First-principles data

Task: estimate the r²SCAN result for Na2Cu3Ge4O12 [P-1] (at 600 K).
Answer: frequency at 50% cumulative lattice thermal conductivity 52 cm^-1 and frequency at 90% cumulative lattice thermal conductivity 245 cm^-1

Task: estimate the r²SCAN result for the (100) surface of ordered Sr0.5Ca0.5CO3 [#26] (outermost layer O, subsurface SrCO, from the bulk band edges).
Answer: VBM depth below vacuum 7.2 eV

Q: What does r²SCAN with HSE06 band edges give for Co on Zn's site in wurtzite ZnSe [P63mc] (in the growth that favours it most)?
A: The energy of defect formation with the Fermi level at the gap centre is 0.04 eV.

Task: estimate the r²SCAN+rVV10 and r²SCAN result for O17 Pb15 Ti1 [#25].
Answer: position of the strongest infrared absorption band 272 cm^-1, integrated IR intensity (strongest peak) 10683 km/mol, total integrated IR intensity 30598 km/mol and largest ω_LO among the polar modes 791 cm^-1